Calculated properties

crystal  symmetry  functional  vibrational entropy (50 K) [J/(mol K)]  vibrational entropy (100 K) [J/(mol K)]  vibrational entropy (200 K) [J/(mol K)]  vibrational entropy (298 K) [J/(mol K)]  vibrational entropy (600 K) [J/(mol K)]  vibrational entropy (1000 K) [J/(mol K)]  lab value
AgORb  No. 139  r2SCAN  20.7  48.9  87.0  112.8  162.3  199.8  -
Mg₃N₄SrTi  No. 8  r2SCAN  7.2  32.4  97.2  156.6  289.8  398.7  -
Al₂OY₆  No. 225  r2SCAN  38.7  118.8  242.1  324.0  476.1  590.4  -
AgPdCrO4  Imma  r²SCAN+U  11.2  35.7  87.5  134.4  239.4  324.8  -
Mg2Sn3O8  C2/m  r2SCAN  12  47  139  225  417  575  -
AgO₆V₂  No. 2  r2SCAN  10.8  40.5  109.8  170.1  301.5  410.4  -
KBi2CuS4  Cmc21  r2SCAN  54.4  131.2  244.0  318.4  453.6  555.2  -
Ni₃P (trinickel phosphide)  No. 82  r2SCAN  6.0  27.6  72.4  106.4  172.0  222.0  standard entropy = 106.3 J/(mol K) (298 K)
C₃Ca₃Se  No. 1  r2SCAN  12.6  49.0  118.3  170.1  274.4  357.7  -
ε-titanium(II) oxide (TiO)  -  r²SCAN+U  0.4  4.0  17.0  30.2  59.8  84.2  TiO (phase not stated): standard entropy = 8.31 cal/(mol K) (298 K, low-temperature calorimetry)
SrCu  P63/mmc  r²SCAN+rVV10  13.2  36.0  66.8  86.0  120.4  145.8  -
N₂NiSr₂  No. 139  r2SCAN  10.5  41.5  96.5  137.0  216.0  278.0  -
CrLiO₄Rb  No. 159  r2SCAN  24.5  63.0  123.9  170.8  273.0  356.3  -
NdZn₅  No. 191  r2SCAN  28.2  88.2  175.8  232.2  334.8  411.0  -
Ba2InAlTe5  Cmc21  r²SCAN+rVV10  86.4  192.6  329.4  414.9  568.8  683.1  -
Ba6O5F  C2/m  r2SCAN  52  154  317  426  629  780  -
CsMgCl₃ (caesium magnesium chloride)  No. 194  r²SCAN+rVV10  30.5  75.0  142.5  188.0  272.5  335.5  -
C₁₂H₄F₆  No. 15  r²SCAN+rVV10  35  90  185  271  493  711  -
CeInPt  No. 189  r2SCAN  23.7  60.6  107.7  136.5  188.4  226.5  -
CuGd₂KS₄  No. 63  r2SCAN  29.6  93.6  198.4  270.4  404.8  505.6  -
wurtzite-stannite CZGeS (Cu2ZnGeS4)  -  r2SCAN  24.8  76.8  169.6  237.6  369.6  469.6  -
F₆NiTi  No. 148  r²SCAN+U  10.4  44.8  117.6  177.6  301.6  400.0  -
Ga₂SSe₃Zn  No. 1  r2SCAN  28.0  82.6  172.9  235.9  352.8  441.0  -
EuFMoO₄  No. 14  r2SCAN  14.0  46.9  109.9  159.6  264.6  348.6  -
Nb₂Se  No. 12  r2SCAN  6.6  28.5  67.8  95.1  145.8  183.6  -
Ag2HgGeTeSe3  Cm  r²SCAN+rVV10  97.6  185.6  304.0  379.2  516.8  617.6  -
ordered Hg₀.₅Cd₀.₅Te₀.₅Se₀.₅  No. 160  r²SCAN+rVV10  26.4  50.0  81.0  100.0  134.4  159.8  -
Ba₂HfO₆Pt  No. 225  r2SCAN  17  65  159  234  389  511  -
Ba₂CaIn₂P₄  No. 12  r²SCAN+rVV10  44.1  120.6  241.2  322.2  474.3  587.7  -
Cs₂S₂O₆ (caesium dithionate)  No. 186  r2SCAN  60  127  219  285  424  541  -
Fe₂K₂O₅Rb₄  No. 12  r²SCAN+U  78  190  356  468  681  842  -
CsIO3  Pmn21  r2SCAN  29.5  69.5  125.0  164.0  241.5  302.5  CsIO3 (cubic, Pm-3m): standard entropy = 167 J/(mol K)